DFT results

formula  symmetry  system  theory  result
LaMnSbO6  #149  -3% biaxial strain in (10-10), no Poisson relaxation  DFT-HSE06  maximum local spin moment 2.699 Bohr magnetons; strain energy per atom 26.71 meV/atom; ⟨σ∥⟩ (tension positive) -11.55 GPa
NaTbO2  #141  +1% biaxial strain in (001), no Poisson relaxation  HISS  maximum local spin moment 5.909 Bohr magnetons; strain energy per atom 2.786 meV/atom; ⟨σ∥⟩ (tension positive) 3.137 GPa
Cs3FeO4  I4/mmm  -  DFT-HSE06  maximum local spin moment 3.182 Bohr magnetons
Cu4MnTe4  I-42m  -  DFT-HSE06  maximum local spin moment 4.222 Bohr magnetons